Calculated properties

Formula & Space group & Case & Theory & Computed smallest direct gap [eV] \\
\hline
AlB₂N₂P & No. 119 & ε = +3% along [001], all other strain components zero & DFT (LDA) & 1.288 \\